Calculated properties

Formula, Space group, experiment, Method, Lattice vibrational entropy at 50 K [J/(mol K)], Lattice vibrational entropy at 100 K [J/(mol K)], Lattice vibrational entropy at 200 K [J/(mol K)], Lattice vibrational entropy at 298 K [J/(mol K)], Lattice vibrational entropy at 600 K [J/(mol K)], Lattice vibrational entropy at 1000 K [J/(mol K)]
magnesium silicon phosphide (MgSiP2), Pna21, -, r2SCAN, 5.2, 20.8, 57.2, 87.6, 150.4, 199.6
VZr2Ba3O9, C2/m, -, r²SCAN+U, 24, 94, 237, 351, 585, 770
Mo2AcCsO8, P-3m1, -, r2SCAN, 78, 161, 283, 371, 550, 695
Ba2LaF6, Immm, -, r2SCAN, 27.9, 91.8, 206.1, 286.2, 436.5, 549.9
Na2ZnPO5H, P21/c, -, r2SCAN, 16, 56, 133, 194, 329, 443
LuCs2F5, C2/m, -, r2SCAN, 52.0, 124.0, 228.0, 298.4, 431.2, 532.0
BiAlNi2Zr2, I-42d, -, r2SCAN, 13.2, 53.4, 129.0, 182.4, 283.2, 358.8
Ta3AlC2, P63/mmc, -, r2SCAN, 7.8, 35.4, 90.0, 132.0, 222.6, 295.2
YAsS4, P-1, -, r²SCAN+rVV10, 20.4, 58.2, 127.2, 177.6, 276.0, 351.0
alpha-chromium tetrafluoride (CrF4), P42/mnm, -, r²SCAN+U+rVV10, 10.5, 33.5, 77.5, 113.0, 188.5, 249.0
Ta4BTe8, Pbam, -, r²SCAN+rVV10, 69, 192, 372, 489, 707, 870
YCuHfS4, Imma, -, r2SCAN, 23.8, 71.4, 156.1, 217.7, 333.9, 422.1
Ge8Se7S, P-1, -, r²SCAN+rVV10, 91, 243, 470, 619, 891, 1094
cesium tetrahydroaluminate (CsAlH4), Pnma, -, r2SCAN, 29.4, 59.4, 102.0, 133.2, 202.8, 265.8
chromium(III) sulphate (Cr2(SO4)3), R-3, standard entropy 269.9 J/(mol K) (298 K), r²SCAN+U, 15, 60, 163, 255, 474, 668
willemite (zinc silicate) (Zn2SiO4), -, "standard entropy 31.4 cal/(mol K) (single crystal, 298.15 K)", r2SCAN, 9.1, 34.3, 86.1, 129.5, 228.2, 311.5